crystal & symmetry & method & vibrational entropy (50 K) [J/(mol K)] & vibrational entropy (100 K) [J/(mol K)] & vibrational entropy (200 K) [J/(mol K)] & vibrational entropy (298 K) [J/(mol K)] & vibrational entropy (600 K) [J/(mol K)] & vibrational entropy (1000 K) [J/(mol K)] \\
\hline
Sr6CaHfB6O18 & R-3, #148 & r²SCAN & 48 & 179 & 429 & 627 & 1062 & 1434 \\
TiNa4O4 & P-1, #2 & r²SCAN & 9.9 & 47.7 & 132.3 & 199.8 & 340.2 & 450.0 \\
Ag2SiP2 & I-42d, #122 & r²SCAN & 29.5 & 66.5 & 124.0 & 165.5 & 247.0 & 309.5 \\
Rb3KS2 & P-4m2 & r2SCAN+rVV10 & 49.2 & 118.8 & 211.2 & 268.8 & 372.0 & 448.2 \\